Compound; Symmetry; System; Method; Remark; Result
Dy(IO3)3; P2_1/c, No. 14; native O interstitial; DFT-HSE06; 4f levels left out; "transition level above valence band (0/-2) 2.69 eV; transition level below conduction band (0/-2) 2.21 eV"
Bi3In4S10; P-1, No. 2; In vacancy, lattice site 2i, frac. coords [0.13, 0.88, 0.06]; DFT-HSE06; further charges may be stable; "transition level above valence band (+3/+1) 0.44 eV; transition level below conduction band (+3/+1) 1.13 eV; transition level above valence band (+1/-1) 0.55 eV; transition level below conduction band (+1/-1) 1.03 eV"
Ca3Al2As4; C2/c, No. 15; antisite Al on the Ca sublattice, atomic position 4e: 0, 0.1, 0.25; DD-RSH-CAM; -; "transition level above valence band (+1/0) 0.99 eV; transition level below conduction band (+1/0) 0.87 eV; transition level above valence band (0/-1) 1.21 eV; transition level below conduction band (0/-1) 0.65 eV"
ZrSiO4; I41/amd; vacancy of O next to a vacancy of Si; DFT-HSE06; "v_O–v_Si(+2) can rearrange into a lower defect; the host may rearrange around v_O–v_Si(+2); the host may rearrange around v_O–v_Si(+1); v_O–v_Si can rearrange into a lower defect"; "transition level above valence band (+2/+1) 1.28 eV; transition level below conduction band (+2/+1) 5.17 eV"